Computed values

Task: estimate the DFT-r2SCAN result for Pb₃S₆SnZn₂ (P3m1, no. 156) (remark: doubtful: it relaxed to a cell whose proportions differ from the given one's by over 8%).
Answer: unit cell volume 299.6 Å³ and number of atoms in the cell 12